Computed values

crystal & symmetry & system & method & remark & result & experiment \\
\hline
Cu(001)–LaInO3(100) interface & - & - & r²SCAN+rVV10 & this method failed a lab check: a work of adhesion's change between two substrates & separation work 1.48 J/m²; work of adhesion Wad (at most 2γ_metal) 1.48 J/m²; angle of contact 105 deg & - \\
AuIn2 on top of Ga2AsP(110) & - & - & r²SCAN & - & specific interfacial energy 0.80 J/m² & - \\
Ca3Cu4Sn7 & C2/m & - & r²SCAN & - & theoretical E_gap with SO coupling 0.00 eV & - \\
Ca2Ge7O16 & P-4b2 & Mn on Ge's site & r²SCAN, against HSE06's band edges & - & donor CTL below the CB minimum 4.28 eV; acceptor level above the VBM 3.82 eV; ionisation energy of the defect's deepest level with respect to the closer band edge 1.23 eV & - \\
Co7Nb & Fm-3m & - & r²SCAN with spin–orbit coupling & - & orbital moment μL of Nb for spins parallel to the a axis -0.010 μB & - \\
Rb3Cr2Cl7 & I4/mmm & - & r²SCAN+U+rVV10 & - & net magnetization 0.67 μB per atom & - \\
ZnCuP2O7 & P-1 & - & HSE & - & theoretical band gap 4.40 eV & - \\
C20H32O2Si4 & P-1 & - & r²SCAN+rVV10 & - & electron DOS mass mde 9.6 m_e; conduction band effective density of states Nc at 300 K 7.5e+20 cm^-3; ΔE to next CB 0.22 eV; hole effective mass mh* 7.4 m_e; effective hole mass for density of states calculations 6.8 m_e; valence-band effective DOS at 300 K 4.5e+20 cm^-3 & - \\
Ru19Dy5P12 & P-62m & - & r²SCAN & - & elastic tensor component C11 346 GPa; elastic tensor component C12 198 GPa; elastic tensor component C13 155 GPa; elastic tensor component C33 324 GPa; elastic tensor component C44 123 GPa & - \\
Co3NbP2 & P21/m & - & r²SCAN+rVV10 & the magnetic order is undecided & site magnetic moment (max.) 1.32 μB; saturation magnetization 0.27 T; absolute value of the spin polarization at EF 70 %; magnetic energy difference ΔE = E_other − EFM (lowest-energy other order) 2 meV per magnetic atom & - \\
Be4ZnTe5 & I-4 & temperature: 300 & Boltzmann equation in r²SCAN & - & lattice thermal conductivity (κxx + κyy + κzz)/3 at 300 K in r2SCAN 21.9 W m⁻¹ K⁻¹; minimum over directions of the lattice thermal conductivity κl at 300 K from r2SCAN Boltzmann transport 21.86 W m⁻¹ K⁻¹; lattice thermal conductivity anisotropy ratio κ_max/κ_min at 300 K (BTE, r2SCAN) 1.01; average phonon linewidth-to-frequency ratio at 300 K from the Boltzmann transport equation with r2SCAN 0.50 %; r2SCAN BTE coherent share of κ_lat at 300 K 0.39 % & - \\
C5H5BF3NO & P-1 & - & r²SCAN+rVV10 & - & dE_g/dP -123 meV/GPa; theoretical band gap volume deformation potential 1.70 eV; theoretical volume deformation potential of the minimum direct band gap 1.39 eV; bulk modulus 13.8 GPa & - \\
Al2Cr3MnB4 & Cm & - & LDA & doubtful: it includes the strain energy of another functional's geometry & ΔHf -0.52 eV per atom & - \\
AlB5N6 & P3m1 & +0.75% (0001) biaxial strain & PET-OMAD-S (machine-learned potential) & - & E_strained − E_unstrained 1.925 meV/atom; average in-plane normal stress (+ tensile, − compressive) 6.125 GPa & - \\
Mn2CsP2 & I4/mmm & - & r²SCAN & - & unscreened plasma energy of the conduction electrons 1.62 eV; minimum unscreened plasma energy over polarizations 0.57 eV; solar absorptance αs (opaque) 70 %; T_lum (film thickness 10 nm) 56 %; mean interband ε″ (800–2500 nm) 4.1 & - \\
Mo2FeTe4 & P1 & - & r²SCAN+rVV10 & metallic, and in good metals electrons carry most of the heat & Pugh ratio (K/G) 2.32; speed of longitudinal sound waves 2.99 km s⁻¹; shear-wave speed cs 1.57 km s⁻¹; Debye-averaged speed of sound 1.75 km s⁻¹; T_Debye 179 K; minimum lattice contribution to the thermal conductivity 0.40 W m⁻¹ K⁻¹ & - \\
Mg3Cs2GeAs4 & C222 & - & r²SCAN+rVV10 & - & zz component of the Cs electric-field-gradient tensor in its principal axis system -4.47 ×10²¹ V/m²; EFG asymmetry parameter η at the Cs site 0.57; magnitude of the Cs quadrupole coupling constant 0.371 MHz; Cs NQR frequency ν_NQR (highest line) 0.077 MHz; zz component of the Ge electric-field-gradient tensor in its principal axis system 0.61 ×10²¹ V/m²; EFG asymmetry parameter η at the Ge site 0.03 & - \\
β-thorium tetrachloride & - & thorium self-interstitial, at the allowed chemical potentials that minimize its formation energy & r²SCAN+rVV10 with HSE06 band edges & From another starting structure this defect rearranged the whole cell, so a lower form exists, its energies are upper limits, and its levels may be wrong & formation energy at the VBM for charge state -2 10.94 eV & - \\
MgYLa2O & P4/mmm & - & r²SCAN+rVV10 & - & intraband plasma frequency 3.97 eV; Fermi-surface rms average of vF 4.17 ×10⁵ m/s; electrical resistivity times electron MFP 13.8 ×10⁻¹⁶ Ω m²; minimum plasma frequency 3.93 eV; maximum plasma energy ħω_p 3.98 eV; resistivity–mean free path product along the best axis 13.4 ×10⁻¹⁶ Ω m² & - \\
AlZn2Sc & Amm2 & - & r²SCAN & - & intraband plasma frequency 4.78 eV; Fermi-surface rms average of vF 5.31 ×10⁵ m/s; electrical resistivity times electron MFP 12.8 ×10⁻¹⁶ Ω m²; minimum plasma frequency 4.65 eV; maximum plasma energy ħω_p 4.86 eV; resistivity–mean free path product along the best axis 11.6 ×10⁻¹⁶ Ω m² & - \\
Tl2PbS2 & P-3m1 & - & r²SCAN+rVV10 & - & density of states at the Fermi level with spin-orbit coupling 0.014 per eV per atom & - \\
HfZrTi2S8 & P3m1 & -1% uniaxial strain along [11-20] & HSE06+D3(BJ) & - & theoretical band gap 1.01 eV & - \\
PbUSiO6·H2O & P21/c & - & r²SCAN & - & E_hull 0.0 meV/atom; atomization energy per atom 5.48 eV per atom; ρ 6.47 g/cm3; SOC-corrected formation energy -2.339 eV per atom & density 6.5 g/cm³ (kasolite) \\
zircon-type gadolinium vanadate & - & (100)-oriented surface, 7.2-Å-thick slab & HSE & - & net magnetization 1.17 μB per atom & - \\
ZnSnO3 & R-3c & holes & r²SCAN with spin–orbit coupling & - & thermoelectric power at 600 K and a carrier density of 1e+18 cm⁻³ 794 μV/K; thermoelectric power at 600 K and a carrier density of 1e+19 cm⁻³ 596 μV/K; thermoelectric power at 600 K and a carrier density of 1e+20 cm⁻³ 398 μV/K; thermoelectric power at 600 K and a carrier density of 1e+21 cm⁻³ 207 μV/K & - \\
BaSbO4B & Pnma & - & r²SCAN shifted to the HSE06 gap & - & direct absorption onset at α = 1 μm⁻¹ 5.00 eV; theoretical energy difference ΔE (absorption onset minus band gap) 0.17 eV; direct absorption onset at α = 10 μm⁻¹ 5.07 eV; linear absorption coefficient (direct transitions, 589 nm) 0.00 per μm; η_max of an ideal 0.5 μm thick solar cell (direct transitions only) 0.0 % & - \\
Ta4VSi3 & I4/mcm & - & r²SCAN & - & absorption cross section per particle volume (C_abs/V) for a small sphere immersed in water, 400 to 700 nm 12 μm²/μm³; absorption cross section per particle volume (C_abs/V) for a small sphere immersed in water, 700 to 1350 nm 4.4 μm²/μm³ & - \\
AuPd2Zr & Fmmm & - & rev-vdW-DF2 & - & V/N 16.9 Å3/atom & - \\
2H-CuInO2 & P63/mmc & - & r²SCAN & - & effective LO phonon energy ħω_LO 60 meV & - \\
Zn2FeV3O8 & R-3m & - & r²SCAN+U & - & per-atom electron population of the occupied Zn(3d) states 9.9; mean energy of the filled zinc 3d states measured from the valence band edge -6.16 eV; per-atom electron population of the occupied Fe(3d) states 5.7; mean energy of the filled iron 3d states measured from the valence band edge -6.92 eV; per-atom electron population of the occupied V(3d) states 3.1; mean energy of the filled vanadium 3d states measured from the valence band edge -2.69 eV & - \\
In2Au5Pd & Pbam & - & r²SCAN & - & magnitude of the In quadrupole coupling constant 23.4 MHz; In NQR frequency ν_NQR (highest line) 3.90 MHz & - \\
Al3LaO6 & C2/m & - & HSE & - & theoretical band gap 5.99 eV & - \\